Calculated properties

PET-OMat-S (machine-learned potential) run on Zn2STe [#115] finished: unit cell volume = 98.73 Å³, number of formula units Z = 1
HSEsol run on CuV2S4 [#44] finished: unit cell volume = 241.8 Å³, number of atoms in the cell = 14
r2SCAN+D3(BJ)-ATM run on Bi2ZnMg2CaN6 [#1] finished: unit cell volume (Z = 1) = 179.8 Å³
PET-OMat-S (machine-learned potential) run on Sn4AgIr [#123] finished: unit cell volume (6 atoms) = 144.6 Å³
r2SCAN meta-GGA run on ScPd5Al4 [P4/mmm] finished: unit cell volume (10 atoms) = 149.0 Å³
r2SCAN meta-GGA run on In2RaF8 [#12] finished: unit cell volume (22 atoms) = 293.5 Å³, volume per atom = 13.34 Å³
SevenNet-0 (machine-learned potential) run on GaIn4Sb2As3 [#8] finished: unit cell volume = 619.1 Å³, number of formula units Z = 2, volume per atom = 30.95 Å³
DFT (PBEsol) run on Al2CuNi3 [#123] finished: unit cell volume = 68.33 Å³, number of formula units Z = 1, volume per atom = 11.39 Å³
DFT (PBEsol) run on NiWTi2 [#123] finished: unit cell volume (Z = 1) = 57.54 Å³
r2SCAN meta-GGA run on GeAs2Te4 [#166] finished: unit cell volume (hexagonal axes, Z = 3) = 606.3 Å³
r2SCAN meta-GGA run on LiFeAs [P4/nmm] finished: unit cell volume = 94.38 Å³, number of formula units Z = 2
r2SCAN meta-GGA run on CuYBaTe3 [#63] finished: unit cell volume (Z = 4) = 757.9 Å³, volume per atom = 31.58 Å³
DFT-LDA run on lithium [#139] finished: unit cell volume = 37.93 Å³, number of atoms in the cell = 2
MACE-MPA-0 (machine-learned potential) run on Ti2N2O [#36] finished: unit cell volume (Z = 4) = 337.1 Å³
DFT (PBEsol) run on Heusler InCu2Sc [#225] finished: unit cell volume (Z = 4) = 252.6 Å³
vdW-DF3-opt2 run on Tl4Ta2S11 [P-1] finished: unit cell volume = 863.6 Å³, number of formula units Z = 2, volume per atom = 25.40 Å³
PET-OMAD-S (machine-learned potential) run on GaPtTi4 [#97] finished: unit cell volume = 194.7 Å³, number of formula units Z = 2
DFT (PBEsol) run on Sn3Ge3N8 [#174] finished: unit cell volume = 198.7 Å³, number of formula units Z = 1
EAM (force field) run on Zr3Mg5 [#139] finished: unit cell volume = 341.2 Å³, number of atoms in the cell = 16
PET-MAD-S 1.6 (machine-learned potential) run on InSnSb2 [Cmmm] finished: unit cell volume (Z = 2) = 228.9 Å³, volume per atom = 28.61 Å³
r2SCAN+rVV10 run on TlInTe2 [I-4m2] finished: unit cell volume = 277.7 Å³, number of formula units Z = 2
r2SCAN meta-GGA run on LaMgZnNbN4 [I-4] finished: unit cell volume (16 atoms) = 219.5 Å³, volume per atom = 13.72 Å³
r2SCAN meta-GGA run on Ni4Y5Ca3Si8 [#6] finished: unit cell volume = 383.4 Å³, number of atoms in the cell = 20
HSE06 hybrid DFT run on PbY2 [#129] finished: unit cell volume (6 atoms) = 179.0 Å³
HSE06 hybrid DFT run on Sn8ZnLa16Ca7O48 [#2] finished: unit cell volume = 1137 Å³, number of formula units Z = 1, volume per atom = 14.21 Å³
HSE06 hybrid DFT run on K2HgTe2 [I4/mmm] finished: unit cell volume (Z = 2) = 472.3 Å³
MACE-MPA-0 (machine-learned potential) run on Ta2AgLiO6 [#146] finished: unit cell volume (hexagonal axes, 30 atoms) = 357.4 Å³, volume per atom = 11.91 Å³
HSE06 hybrid DFT run on Cu2AuHg5 [#139] finished: unit cell volume = 304.7 Å³, number of formula units Z = 2
HSE06+D3 run on Zr3S5Te [#157] finished: unit cell volume (Z = 1) = 226.4 Å³, volume per atom = 25.16 Å³
MACE-MPA-0 (machine-learned potential) run on HfBiFeCaO6 [#146] (remark: not the ground state) finished: unit cell volume (hexagonal axes, Z = 3) = 413.1 Å³, volume per atom = 13.77 Å³
r2SCAN+rVV10 run on NbIr5 [Cmmm] finished: unit cell volume (Z = 2) = 174.5 Å³, volume per atom = 14.54 Å³
MACE-MPA-0 (machine-learned potential) run on Cu2AgCo5 [#6] finished: unit cell volume (Z = 1) = 96.99 Å³